{"compound": "monoclinic FeAg4F8", "space_group": "C2/m, no. 12", "method": "r2SCAN+U", "remark": "has imaginary modes", "most imaginary phonon frequency [cm-1]": -34}
{"compound": "orthorhombic SnSr2SbS5", "space_group": "Cmc21, no. 36", "method": "r2SCAN+rVV10", "remark": "has imaginary modes", "most imaginary phonon frequency [cm-1]": -125, "highest phonon frequency [cm-1]": 345}
{"compound": "orthorhombic YLaSe3", "space_group": "Pmmn, no. 59", "method": "r2SCAN+rVV10", "remark": "has imaginary modes", "most imaginary phonon frequency [cm-1]": -35, "highest phonon frequency [cm-1]": 238, "highest longitudinal phonon frequency at gamma [cm-1]": 238}
{"compound": "monoclinic Nd5As2O10Cl", "space_group": "C2/m, no. 12", "method": "r2SCAN", "remark": "has imaginary modes", "most imaginary phonon frequency [cm-1]": -35, "highest phonon frequency [cm-1]": 766, "highest longitudinal phonon frequency at gamma [cm-1]": 765}